First-principles data

Q: What does an independent-particle absorption spectrum (r2SCAN, shifted to HSE06's gap) give for Mg3MoO6 in R3, #146?
A: The Abbe value is 16.6, the static birefringence Δn (IPA) is 0.025, the spread of the absorption onset energy E_onset between polarisations is 0.03 eV, the zero-frequency IPA refractive index n(0) is 2.11, the ε∞ (IPA) is 4.47 and the theoretical maximum solar cell efficiency for a film 50 nm thick is 0.0 %.